Computed values

- AgIn₂ (No. 225): r2SCAN meta-GGA electrons per atom (filled shells, Ag 4d) 9.7, band centre from the Fermi level (filled shells, Ag 4d) -5.56 eV, electrons per atom (filled shells, In 5s) 1.3, band centre from the Fermi level (filled shells, In 5s) -5.34 eV, electrons per atom (filled shells, In 5p) 2.0, band centre from the Fermi level (filled shells, In 5p) -3.16 eV
- C₁₆H₁₂N₂O₅Pb (No. 15): r2SCAN + SOC valence spin splitting 0.00 meV, valence spin splitting coefficient α 0.00 eV Å, conduction spin splitting 0.00 meV, conduction spin splitting coefficient α 0.00 eV Å
- magnesium fluoroborate (No. 12): HSE06 hybrid DFT calculated layer band gap 10.76 eV
- MnPd6Sb2 (C2/m): r2SCAN meta-GGA formation energy -0.42 eV/atom
- MgZnS₂ (No. 26): r2SCAN meta-GGA lattice constant a 3.907 Å, lattice constant b 6.794 Å, lattice constant c 6.368 Å, density 3.022 g/cm³, mean distance to the nearest neighbour 2.364 Å
- La₂Pd₃ (No. 71): HSE06 hybrid DFT density of states within about 0.2 eV of the Fermi level 0.545 states/eV per atom
- Na(110)/OsB₂(210) (ruthenium diboride structure): r2SCAN+rVV10 work of separation 1.86 J/m², work of adhesion (at most twice the metal's surface energy) 0.53 J/m², contact angle 0 degrees, spacing 1.31 Å
- YIrSn (No. 62), (001) surface plane, top layer Y, then Ir: r2SCAN meta-GGA work function 3.35 eV